Simulation summary

As measured, FePO4 (phase not stated) has a refractive index of 1.77 (at 589 nm, greatest principal value).
Q: What does HSE06, on the structure from r2SCAN+U, of the electrons alone, at long wavelengths give for FePO4 (space group Cmcm)?
A: The double refraction is 0.156 and the index of refraction is 1.931.

Q: What does r2SCAN0, of the electrons alone, at long wavelengths give for Mg(BrO3)2·H2O (space group P21/c, monoclinic)?
A: The double refraction is 0.087 and the index of refraction is 1.541.

Q: What does r2SCAN, of the electrons alone, at long wavelengths give for K2NaS3SbSe (space group Pnma, orthorhombic)?
A: The double refraction is 0.076 and the index of refraction is 2.000.

Q: What does B3LYP, of the electrons alone, at long wavelengths give for SeSi (space group Cmcm, orthorhombic)?
A: The double refraction is 0.791 and the index of refraction is 1.926.

When Zr3N4 (phase not stated) is measured, the refractive index is 3.2.
Q: What does HSE06, of the electrons alone, at long wavelengths give for Zr3N4 (space group Pnma)?
A: The double refraction is 0.136 and the index of refraction is 2.946.

Q: What does HSEsol, of the electrons alone, at long wavelengths give for Br4Na2Pb (space group Cmmm, orthorhombic)?
A: The double refraction is 0.148 and the index of refraction is 1.826.

As measured, LaGeBO5 (phase not stated) has a refractive index of 1.8558 (single crystal, at 632.8 nm, along c, 296 K, undoped).
Task: estimate the r2SCAN, of the electrons alone, at long wavelengths result for LaGeBO5 (space group P31).
Answer: double refraction 0.033 and index of refraction 1.860

Q: What does HSE06, on the structure from r2SCAN+U, of the electrons alone, at long wavelengths give for Al2VO5 (space group Cmcm)?
A: The double refraction is 0.117 and the index of refraction is 1.980.

Q: What does r2SCAN, of the electrons alone, at long wavelengths give for F4LuRb (space group Pmma, orthorhombic)?
A: The double refraction is 0.005 and the index of refraction is 1.446.

Q: What does r2SCAN, of the electrons alone, at long wavelengths give for NaO3Ta (space group R3c, rhombohedral)?
A: The double refraction is 0.005 and the index of refraction is 2.146.

Q: What does r2SCANh, of the electrons alone, at long wavelengths give for SSe7Zn8 (space group F-43m, cubic)?
A: The double refraction is 0.000 and the index of refraction is 2.435.

Task: estimate the B3LYP, of the electrons alone, at long wavelengths result for Zn3BeS4 (space group I-42m).
Answer: double refraction 0.007 and index of refraction 2.262